DFT results

Sr2ZnSi2O7 (strontium zinc silicate) [P-421m], Sr vacancy, at the chemical potential limit most favorable to the defect | r2SCAN with HSE06 band edges (remark: further charges may be stable) | formation energy with Fermi level in mid gap 1.26 eV
ZnBe3Te4 [P-43m], Be on the Zn site, at the chemical potential limit most favorable to the defect | r2SCAN with HSE06 band edges (remark: Its formation energy is below zero at every Fermi level, so either the crystal takes up this defect in bulk, or a competing phase that would limit it isn't listed) | formation energy with Fermi level in mid gap -0.12 eV
ZrGeTe4 [Cmc21], Sb replacing Te, Wyckoff site 4a, (x, y, z) = (0, 0.48, 0.47), atomic chemical potentials minimizing the defect formation energy | r2SCAN+rVV10 with HSE06 band edges | formation energy with Fermi level in mid gap 0.61 eV
ZnTi(BO3)2 [P21/c], Ti on the Zn site, at the chemical potential limit most favorable to the defect | r2SCAN with HSE06 band edges (remark: further charges may be stable) | formation energy with Fermi level in mid gap -2.14 eV
Cu2HfTe2Se [C2/m], Hf vacancy, at the chemical potential limit most favorable to the defect | r2SCAN with HSE06 band edges (remark: further charges may be stable) | formation energy with Fermi level in mid gap 1.75 eV
Sn3TeSe8 [R-3m], Se on Sn's site, in the growth that favours it most | r2SCAN+rVV10 with HSE06 band edges (remark: further charges may be stable) | formation energy with Fermi level in mid gap 0.53 eV
Mg2CdZnSe4 [I-42m], Zn on the Mg site, at the chemical potential limit most favorable to the defect | r2SCAN+rVV10 with HSE06 band edges | formation energy with Fermi level in mid gap 0.02 eV
orthorhombic copper cadmium germanium selenide, F replacing Se, 4b site (0.23, 0.85, 0.86), under growth conditions most favorable to the defect | r2SCAN with HSE06 band edges | formation energy with Fermi level in mid gap 1.30 eV
lithiowodginite (LiTa3O8), F replacing O, 8f site at (0.15, 0.05, 0.06), most favorable growth conditions for the defect | r2SCAN with HSE06 band edges (remark: further charges may be stable) | formation energy with Fermi level in mid gap -1.31 eV
NaBS2O8 [P2/c], O vacancy, Wyckoff site 4g, x = 0.33, y = 0.34, z = 0.81, growth conditions minimizing the defect's E_form | r2SCAN with HSE06 band edges (remark: further charges may be stable) | formation energy with Fermi level in mid gap 1.51 eV
Nd2Ti2O5S2 [I4/mmm], Zr replacing Nd, at the chemical potential limit most favorable to the defect | r2SCAN with HSE06 band edges (remark: further charges may be stable) | formation energy with Fermi level in mid gap -0.31 eV
silicon-I, interstitial N, at the chemical potential limit most favorable to the defect | r2SCAN with HSE06 band edges | formation energy with Fermi level in mid gap 3.30 eV
Ba3Si2B6O16 [P-1], interstitial H, at the chemical potential limit most favorable to the defect | r2SCAN with HSE06 band edges | formation energy with Fermi level in mid gap 1.90 eV
Y3ScO6 [R-3], Y vacancy, at the chemical potential limit most favorable to the defect | r2SCAN with HSE06 band edges | formation energy with Fermi level in mid gap 1.81 eV
Cu2CdGeSe2S2 [C2], Al replacing Ge, at the chemical potential limit most favorable to the defect | r2SCAN with HSE06 band edges | formation energy with Fermi level in mid gap 0.59 eV
Y3InO6 [R-3], In on the Y site, at the chemical potential limit most favorable to the defect | r2SCAN with HSE06 band edges (remark: further charges may be stable) | formation energy with Fermi level in mid gap 0.39 eV